r2SCAN predicts that Ti$_{3}$S (space group Cmcm) has a crystallographic density D$_{x}$ of 4.86 g/cm3, a formation energy ΔE$_{cp}$ relative to the most competing phases of -13 meV per atom, a cohesive energy per atom of 5.17 eV per atom and a DOS(E$_{F}$) of 0.64 per eV per atom.